{"compound": "Cd4Te3Se", "space_group": "Pmm2", "system": "Nd_{Cd}, 1b site (0, 0.5, 0.04), under growth conditions most favorable to the defect", "method": "r2SCAN+rVV10 with HSE06 band edges", "formation energy with Fermi level at valence band top (charge +1) [eV]": 0.38, "formation energy with Fermi level at valence band top (charge 0) [eV]": 1.76}
{"compound": "orthorhombic dicalcium stannide", "system": "Li_{i}, optimal growth conditions for forming the defect", "method": "r2SCAN with HSE06 band edges", "formation energy with Fermi level at valence band top (charge +1) [eV]": 0.51, "formation energy with Fermi level at valence band top (charge 0) [eV]": 0.90}
{"compound": "BiSnSbO6", "space_group": "P-31c", "system": "v_{Bi}, optimal growth conditions for forming the defect", "method": "r2SCAN with HSE06 band edges", "formation energy with Fermi level at valence band top (charge +1) [eV]": 6.54, "formation energy with Fermi level at valence band top (charge -2) [eV]": 7.38, "formation energy with Fermi level at valence band top (charge -3) [eV]": 8.14}
{"compound": "Rb2Te3 (rubidium telluride)", "space_group": "Pnma", "system": "Br_{Te}, Wyckoff 4c, x = 0.01, y = 0.25, z = 0.7, in the chemical potential limit that most favors the defect", "method": "r2SCAN+rVV10 with HSE06 band edges", "formation energy with Fermi level at valence band top (charge +1) [eV]": 0.33, "formation energy with Fermi level at valence band top (charge 0) [eV]": 0.91, "formation energy with Fermi level at valence band top (charge -1) [eV]": 1.55}
{"compound": "CaMgGe2O6", "space_group": "C2/c", "system": "interstitial H, in the growth that favours it most", "method": "r2SCAN with HSE06 band edges", "formation energy with Fermi level at valence band top (charge +1) [eV]": -2.13, "formation energy with Fermi level at valence band top (charge -1) [eV]": 6.18}
{"compound": "Zn3In2Se6 (zinc indium selenide)", "space_group": "R3", "system": "F_{Se}, 9b site (0.04, 0.37, 0.46), under growth conditions most favorable to the defect", "method": "r2SCAN+rVV10 with HSE06 band edges", "formation energy with Fermi level at valence band top (charge +1) [eV]": 0.08, "formation energy with Fermi level at valence band top (charge -1) [eV]": 2.41}
{"compound": "In2TeSe4", "space_group": "I4/m", "system": "v_{Te}, optimal growth conditions for forming the defect", "method": "r2SCAN+rVV10 with HSE06 band edges", "formation energy with Fermi level at valence band top (charge +2) [eV]": 0.99, "formation energy with Fermi level at valence band top (charge 0) [eV]": 1.73, "formation energy with Fermi level at valence band top (charge -2) [eV]": 3.28}
{"compound": "α-silicon nitride", "system": "Fe_{i}, optimal growth conditions for forming the defect", "method": "r2SCAN with HSE06 band edges", "remark": "further charges may be stable", "formation energy with Fermi level at valence band top (charge +3) [eV]": -1.31, "formation energy with Fermi level at valence band top (charge +2) [eV]": -1.62, "formation energy with Fermi level at valence band top (charge +1) [eV]": 0.16, "formation energy with Fermi level at valence band top (charge 0) [eV]": 5.01, "formation energy with Fermi level at valence band top (charge -1) [eV]": 9.88, "formation energy with Fermi level at valence band top (charge -2) [eV]": 14.46}
{"compound": "TiSnO3", "space_group": "P21/m", "system": "Sn vacancy, in the growth that favours it most", "method": "r2SCAN+rVV10 with HSE06 band edges", "remark": "further charges may be stable", "formation energy with Fermi level at valence band top (charge 0) [eV]": 2.62, "formation energy with Fermi level at valence band top (charge -2) [eV]": 4.26}
{"compound": "Al4SiC4", "space_group": "P63mc", "system": "Mg_{Al}, Wyckoff 2b, x = 1/3, y = 2/3, z = 0.3, at the chemical potential limit most favourable to the defect", "method": "r2SCAN with HSE06 band edges", "remark": "further charges may be stable", "formation energy with Fermi level at valence band top (charge -1) [eV]": 1.17}
{"compound": "RuP3", "space_group": "P-1", "system": "P vacancy, site 2i at 0.16 0.78 0.34, in the growth that favours it most", "method": "r2SCAN with HSE06 band edges", "remark": "further charges may be stable", "formation energy with Fermi level at valence band top (charge +1) [eV]": 2.22, "formation energy with Fermi level at valence band top (charge 0) [eV]": 3.24, "formation energy with Fermi level at valence band top (charge -1) [eV]": 4.51, "formation energy with Fermi level at valence band top (charge -2) [eV]": 6.13}
{"compound": "beta-PbO", "space_group": "Pbcm", "system": "Pm on Pb's site, in the growth that favours it most", "method": "r2SCAN+rVV10 with HSE06 band edges", "formation energy with Fermi level at valence band top (charge 0) [eV]": 2.33, "formation energy with Fermi level at valence band top (charge -1) [eV]": 5.39}
{"compound": "zinc-blende GaAs", "space_group": "F-43m", "system": "Co on Ga's site, in the growth that favours it most", "method": "r2SCAN with HSE06 band edges", "remark": "further charges may be stable", "formation energy with Fermi level at valence band top (charge 0) [eV]": 1.27, "formation energy with Fermi level at valence band top (charge -1) [eV]": 1.45, "formation energy with Fermi level at valence band top (charge -2) [eV]": 2.97}
{"compound": "orthorhombic inverse perovskite Sr3SiO", "system": "v_{Sr}, Wyckoff 4c, x = 0.01, y = 0.25, z = 0.06, in the chemical potential limit that most favors the defect", "method": "r2SCAN+rVV10 with HSE06 band edges", "remark": "From another starting structure this defect rearranged the whole cell, so a lower form exists, its energies are upper limits, and its levels may be wrong", "formation energy with Fermi level at valence band top (charge 0) [eV]": 2.06, "formation energy with Fermi level at valence band top (charge -1) [eV]": 2.06, "formation energy with Fermi level at valence band top (charge -2) [eV]": 2.08}
{"compound": "2H-AgCoO2", "space_group": "P63/mmc", "system": "interstitial Co, in the growth that favours it most", "method": "r2SCAN with HSE06 band edges", "remark": "further charges may be stable", "formation energy with Fermi level at valence band top (charge +2) [eV]": 2.49, "formation energy with Fermi level at valence band top (charge +1) [eV]": 3.08, "formation energy with Fermi level at valence band top (charge 0) [eV]": 4.31}
{"compound": "Si2ON2", "space_group": "Cmc21", "system": "C on O's site, in the growth that favours it most", "method": "r2SCAN with HSE06 band edges", "formation energy with Fermi level at valence band top (charge +2) [eV]": 2.84, "formation energy with Fermi level at valence band top (charge +1) [eV]": 3.31, "formation energy with Fermi level at valence band top (charge 0) [eV]": 3.83, "formation energy with Fermi level at valence band top (charge -1) [eV]": 7.30, "formation energy with Fermi level at valence band top (charge -2) [eV]": 12.27}
{"compound": "chalcopyrite Ga2AsP", "space_group": "I-42d", "system": "Ho on Ga's site, in the growth that favours it most", "method": "r2SCAN with HSE06 band edges", "formation energy with Fermi level at valence band top (charge 0) [eV]": 2.27, "formation energy with Fermi level at valence band top (charge -1) [eV]": 4.71, "formation energy with Fermi level at valence band top (charge -2) [eV]": 6.82}
{"compound": "Cu2WO4 (copper tungsten oxide)", "space_group": "P-1", "system": "Cu_{i}, optimal growth conditions for forming the defect", "method": "r2SCAN with HSE06 band edges", "formation energy with Fermi level at valence band top (charge +1) [eV]": 0.03, "formation energy with Fermi level at valence band top (charge 0) [eV]": 1.62, "formation energy with Fermi level at valence band top (charge -1) [eV]": 4.50}
{"compound": "α-boron", "system": "B_{i}, optimal growth conditions for forming the defect", "method": "r2SCAN with HSE06 band edges", "remark": "further charges may be stable", "formation energy with Fermi level at valence band top (charge +3) [eV]": 3.48, "formation energy with Fermi level at valence band top (charge +2) [eV]": 3.12}
{"compound": "Cu2TiTe3", "space_group": "C2/m", "system": "Mg on Cu's site, site 4i at 0.05 0 0.15, in the growth that favours it most", "method": "r2SCAN with HSE06 band edges", "formation energy with Fermi level at valence band top (charge +1) [eV]": 0.84, "formation energy with Fermi level at valence band top (charge 0) [eV]": 1.12}
{"compound": "Bi3(TeO6)(BO3)", "space_group": "P63", "system": "v_{O}, Wyckoff 6c, x = 0.21, y = 0.75, z = 0.34, in the chemical potential limit that most favors the defect", "method": "r2SCAN with HSE06 band edges", "remark": "further charges may be stable", "formation energy with Fermi level at valence band top (charge +2) [eV]": -2.35, "formation energy with Fermi level at valence band top (charge +1) [eV]": -0.46, "formation energy with Fermi level at valence band top (charge 0) [eV]": 0.96}
{"compound": "rubidium molybdenyl iodate", "space_group": "Pna21", "system": "Rb_{i}, host decomposition products as atomic reservoirs", "method": "r2SCAN with HSE06 band edges", "remark": "further charges may be stable", "formation energy with Fermi level at valence band top (charge 0) [eV]": 2.88}
{"compound": "CdZn4Se5", "space_group": "I-4m2", "system": "Zn on Cd's site, in the growth that favours it most", "method": "r2SCAN with HSE06 band edges", "formation energy with Fermi level at valence band top (charge 0) [eV]": -0.03}
{"compound": "Cu2ScInO4 (copper scandium indium oxide)", "space_group": "P-3m1", "system": "v_{Sc}, optimal growth conditions for forming the defect", "method": "r2SCAN with HSE06 band edges", "remark": "further charges may be stable", "formation energy with Fermi level at valence band top (charge -2) [eV]": 6.07, "formation energy with Fermi level at valence band top (charge -3) [eV]": 7.27}